Simulation summary

When CaTeF6 [No. 12] is calculated with DFT-PBEsol, the mean distance from the Ca site to its 6 nearest neighbours is 2.247 Å.